Within vdW-DF-cx, cubic vacancy-ordered double perovskite Rb2TeI6 is found to have a unit cell volume of 1542 Å³, a number of formula units Z of 4 and a volume per atom of 42.82 Å³.
Within DFT (PBEsol), WRh (space group Pmma) is found to have a unit cell volume of 57.76 Å³ and a number of formula units Z of 2.